crystal	space group	theory	conventional cell volume (Z = 2) [Å³]
CuZnGaTe₃	Cm	r2SCAN+rVV10	327.8